First-principles data

Hf4CuSi4 (C2/m, #12), (0 0 1) facet, half a layer of Cu termination above HfSi / r2SCAN meta-GGA / outward relaxation of surface Cu atoms relative to the slab center -0.41 Å